Simulation summary

formula	space group	case	functional	remark	mean electron mass [m_e]
Ba4P3	Pbam	-	r2SCAN+rVV10	-	0.85
Ba2SnSe3F2	Pnma	-	r2SCAN+rVV10	-	1.30
KNaSrSn	F-43m	-	AM05	-	0.08
K4InI5	I4/mmm	-	r2SCAN+rVV10	-	0.36
MnNb2O6	Pbcn	-	r2SCAN+U	-	13.00
HgMnGa4S8	P-4	-	r2SCAN	-	0.29
Pd2Te3	Pmmn	-	r2SCAN+rVV10	-	0.46
Li3InF6	P21/c	-	r2SCAN	-	0.75
Ga3Al4Sb7	R3m	-	r2SCAN	-	0.07
ScSe2	P-1	-	r2SCAN+rVV10	-	0.51
C17H14FIO2S	P-1	-	r2SCAN+rVV10	-	17.00
Co2As2O5	P-1	-	r2SCAN+U	-	28.00
KTaP2O6(P2O7)	P212121	-	r2SCAN	-	9.20
Ga2SeS	R3m	-	r2SCAN+D3(BJ)	-	0.40
NaSnAs	P3m1	-	LMBJ	-	0.28
RbZnIBr2	P21/m	-	r2SCAN+rVV10	-	0.40
CaInBr3	Pnma	-	PBEsol	-	0.57
MgMnSc2O6	R-3	-	r2SCAN+U	-	4.20
CdIn2GeN4	I-42m	-	HSE06 with spin-orbit coupling where it matters, over all directions	-	0.12
C11H12N2O3S	P-1	-	r2SCAN+rVV10	-	18.00
KBi(NO3)Cl3	P21/c	-	r2SCAN	-	7.30
C14H22CuN4	P-1	at 0.5 GPa	SOGGA11	doubtful	7.92
SiGeS4	P21	-	LDA	-	0.79
Sn4Se3Te	Pm	-	HLE17	-	0.25
Li3BaFeN3	R-3	-	r2SCAN	-	3.60
BeF2	P6222	-	r2SCAN	-	0.68
Hf2PtSe6	R-3	-	rVV10	-	0.60
RbNaMoO4	P21/m	-	r2SCAN	-	5.40
Sr3ZrTi2O9	P-3m1	-	r2SCAN	-	0.63
Au3AsS4	Pmn21	-	r2SCAN-L	doubtful: the gap is so narrow that the bands may be inverted	0.95
Li6CaAmO6	P-31c	-	r2SCAN	-	12.00
SrCdO2	P3121	-	PBEsol	-	0.36